Computed values

AlInS3 (space group R3m) by r2SCAN+D3(BJ) -> cell volume V (hexagonal axes, 15 atoms) 320.4 Å³, volume per atom 21.36 Å³
Ca8CuNi3 (space group Pm) by r2SCAN -> cell volume V (12 atoms) 352.7 Å³, volume per atom 29.39 Å³